According to PBEsol, Al10 Nb1 W1 (space group P312) has a unit cell volume (Z = 1) of 186.8 Å³.
At the GFN1-xTB (tight binding) level, ordered Si0.25Ge0.75C (space group Amm2) shows a conventional cell volume of 203.5 Å³ and a number of atoms in the cell of 16.
According to r2SCAN, BeHg2Te3 (space group Cmc21) has a volume of the conventional unit cell of 731.2 Å³ and a number of formula units Z of 4.
At the MACE-MPA-0 (machine-learned potential) level, Al3 Au1 Co1 (space group P3m1) shows a unit cell volume of 76.90 Å³, a number of formula units Z of 1 and a volume per atom of 15.38 Å³.
At the PBEsol level, Al1 Ga1 Ir12 Ta2 (space group I4/mmm) shows a unit cell volume of 458.3 Å³ and a number of formula units Z of 2.
According to r2SCAN, Fe1 Ge1 Hf1 (space group P-62m) has a unit cell volume (9 atoms) of 140.2 Å³.
At the r²SCAN+rVV10 level, Mg3 Sn1 Te1 (space group P3m1) shows a volume of the conventional unit cell (5 atoms) of 139.7 Å³.
At the MACE-MPA-0+D3(BJ) (machine-learned potential) level, TeBr2 (space group P42/mnm) shows a conventional cell volume (Z = 2) of 245.7 Å³.
According to PBE, In2 Sb3 (space group P-3m1) has a volume of the unit cell (5 atoms) of 154.1 Å³.
At the r2SCAN level, RbSr2TaO5 (space group Immm) shows a unit cell volume (Z = 2) of 289.4 Å³.
At the MEAM (force field) level, Co4 Cr1 (space group I4/m) shows a unit cell volume (10 atoms) of 111.2 Å³ and a volume per atom of 11.12 Å³.
At the PBEsol level, Ge1 Li2 Se2 Te1 (space group Imm2) shows a volume of the conventional unit cell (Z = 2) of 302.3 Å³ and a volume per atom of 25.19 Å³.